DFT results

With DFT (r2SCAN), we obtain for CrHfB$_2$ (Amm2, orthorhombic) a volume per atom of 10.5 A^3/atom.

With DFT (r2SCAN), we obtain for Ga$_3$AuPt$_4$Y$_2$ (P$\bar{4}$m2, tetragonal) an unscreened Drude plasma frequency ħω_p of 4.20 eV, a smallest eigenvalue of the unscreened plasma frequency tensor of 3.83 eV, a lowest plasmon energy of 13.41 eV, a plasmonic figure of merit −ε′/ε″ at 633 nm of 0.55, a fraction of incident sunlight absorbed by an opaque specimen of 38 % and a visible light transmittance of a 10 nm film of 38 %.

Calculations on I-42d CaGeN2(110) on P-3m1 Pr2O3(0001) with r²SCAN+rVV10 yield a work per unit area to separate the interface into two free surfaces of 1.42 J m⁻², a shortest interatomic distance across the interface of 1.91 Å and a dipole potential step across the interface of -0.292 eV.

With r²SCANh, we obtain for Ta$_6$BaO$_{16}$ (Amm2, orthorhombic) a calculated minimum direct energy gap of 4.33 eV, a calculated band gap in the presence of spin-orbit coupling of 3.56 eV, a ρ$_{calc}$ of 8.19 g/cc and an energy relative to the most stable decomposition products of 6 meV/atom.

Calculations on Cd$_3$AgPS$_6$ (Cc, monoclinic) with DFT (r2SCAN) yield a principal EFG component V$_{zz}$ at the Ag site of 6.86 ×10²¹ V/m², an EFG asymmetry (Ag) of 0.63, a principal EFG component V$_{zz}$ at the P site of -0.53 ×10²¹ V/m² and an EFG asymmetry (P) of 0.80.

With PET-OMat-S (machine-learned potential), we obtain for PdPtFeTa (I$\bar{4}$m2, tetragonal) (under biaxial strain of -1% in the (001) plane) a min. optical phonon freq. at Γ (imag. as negative) of 121.1 cm-1.

Calculations on HfLa$_2$SrO$_6$ (R3, rhombohedral) with DFT (r2SCAN) yield an average self-force constant of Sr of 150 N/m, an average self-force constant of La of 188 N/m, an average self-force constant of Hf of 356 N/m and an average self-force constant of O of 145 N/m.

Calculations on the (110) facet of Zr$_3$NiN$_3$ (P4/mmm, tetragonal) (nonmagnetic calculation) with DFT (r2SCAN) yield an E$_{vac}$ − E$_F$ of 2.70 eV.

Calculations on Y2PS (R-3m) with DFT (r2SCAN) yield a visible light transmittance of a 10 nm film of 85 %, a spectral extent of optical hyperbolicity of 0.00 eV and an interband ε$_2$ averaged over 800–2500 nm of 2.1.

Calculations on Sb$_2$P$_3$O$_{12}$ (R$\bar{3}$, rhombohedral) with DFT (r2SCAN) yield a lattice vibrational free energy at 50 K of 91 meV/atom, a lattice vibrational free energy at 100 K of 89 meV/atom, a lattice vibrational free energy at 200 K of 81 meV/atom, a lattice vibrational free energy at 298 K of 66 meV/atom, a lattice vibrational free energy at 600 K of -10 meV/atom and a lattice vibrational free energy at 1000 K of -162 meV/atom.

Calculations on SbOF$_3$ (P$\bar{1}$, triclinic) with r²SCAN+rVV10 yield an average Bader volume of Sb of 8.8 Å³, an average Bader volume of O of 15.4 Å³ and an average Bader volume of F of 15.0 Å³.

With r²SCAN+rVV10, we obtain for LaCu2Sb2O4S2 (I4/mmm) a principal EFG component V$_{zz}$ at the La site of -20.7 ×10²¹ V/m², an EFG asymmetry (La) of 0.00, an absolute value of the nuclear quadrupole coupling constant of lanthanum of 103 MHz, a max. NQR freq. (La) of 22.1 MHz, a principal EFG component V$_{zz}$ at the Cu site of 3.30 ×10²¹ V/m² and an EFG asymmetry (Cu) of 0.00.